Simulation summary

Within r²SCAN, an interstitial Li atom at the Si0.5Ge0.5-on-Ge(001) interface (impurity sheet density 0.78×10¹⁴ cm⁻²) (remark: the alloy is an ordered stand-in) is found to have a segregation energy from bulk Ge of -0.03 eV and a bulk-to-interface segregation energy ΔE_seg (Si0.5Ge0.5 bulk reference) of 0.10 eV.

Zn vacancy in MgCd2ZnSe4 (I-4) (in the growth that favours it most) was studied in r²SCAN+rVV10 with HSE06 band edges (remark: further charges may be stable), where its formation energy with the Fermi level at midgap equals 1.80 eV.

Ba2SeF2 (Fddd) was studied in r²SCAN+rVV10, where its elastic tensor component C44 equals 20.6 GPa, its elastic tensor component C55 equals 13.2 GPa and its elastic tensor component C66 equals 20.8 GPa.

Mn2Al (I4/mmm) was studied in r²SCAN, where its Drude plasma frequency equals 4.08 eV, its rms band velocity at the Fermi level equals 3.30 ×10⁵ m/s, its electrical resistivity times electron MFP equals 11.4 ×10⁻¹⁶ Ω m², its plasma frequency along the direction where it is lowest equals 2.82 eV, its ω_p,max equals 5.84 eV and its figure of merit ρλ along the optimal transport axis equals 6.38 ×10⁻¹⁶ Ω m².